Mg6CoFe16CrO31N (P1) / r2SCAN / calculated band gap: 0.48 eV
Cd3PbS2Te2 (P3m1), keeping the HgCd3S2Te2 lattice / HSE06 / calculated band gap: 1.23 eV
Br6NO2P (C2/m) / HSE06+D3(BJ) / calculated band gap: 1.16 eV
RbKTeBr4I2 (Cm) / PBEsol / calculated band gap: 1.63 eV